First-principles data

Within r2SCAN, W2Fe8Si5 (tungsten iron silicide) [P4_2/mnm, tetragonal] is found to have an average volume per atom of 12.1 Å³ per atom.
intermetallic Ru2AuAl3 [P4/mmm, tetragonal] was studied in r2SCAN, where its elastic stiffness constant C11 equals 329 GPa, its elastic stiffness constant C12 equals 140 GPa, its elastic stiffness constant C13 equals 113 GPa, its elastic stiffness constant C33 equals 339 GPa, its elastic stiffness constant C44 equals 92.0 GPa and its elastic stiffness constant C66 equals 117 GPa.
MgMn2P2O8F2 [P1, triclinic] was studied in r2SCAN+U, where its average volume per atom equals 11.5 Å³ per atom.
intermetallic LaIrPtGa2 [P4/nmm, tetragonal] was studied in r2SCAN, where its incompressibility equals 136 GPa.
antiperovskite SnCa3O (biaxially strained by +1.5% in the (111) plane, cell otherwise fixed) was studied in r2SCAN, where its minimum optical phonon frequency ω_min at the Γ point (imaginary modes negative) equals 96.02 cm-1.
Within r2SCAN, LiB6C [Amm2, orthorhombic] (300 K) is found to have a frequency at 50% cumulative lattice thermal conductivity of 144 cm-1 and a frequency at 90% cumulative lattice thermal conductivity of 352 cm-1.
intermetallic ScCuPtSn [F-43m, cubic] was studied in HSE06, where its calculated energy band gap equals 0.00 eV.
Within r2SCAN+rVV10 with HSE06 band edges, ordered Mg0.5Zn0.5Se [Pmn2_1, orthorhombic] is found to have a Fermi-level limit for hole doping measured upward from the top of the valence band of -0.02 eV and an n-type doping limit (E_CBM − E_F) of -0.02 eV.
Within r2SCAN, Ca2LaPtO6 [P21/c] is found to have an average volume per atom of 13.7 Å³ per atom.
Within rev-vdW-DF2, Al2Se3S2 [Cm, monoclinic] is found to have an average volume per atom of 23.3 Å³ per atom.
S5I2O18 [C2/c] was studied in r2SCAN+rVV10, where its formation energy relative to the convex hull equals 0.0 meV per atom, its E_coh per atom equals 3.82 eV/atom, its calculated density equals 3.32 g/cm^3 and its ΔE_f with SOC equals -1.039 eV/atom.
Within r2SCAN+rVV10 with HSE06 band edges, AlF3(0001) contacted by ScTe(10-10) (remark: this method failed a lab check: a barrier's change between two metals on one substrate) is found to have a Schottky barrier to the conduction band of 1.20 eV and a Schottky barrier to the valence band of 9.55 eV.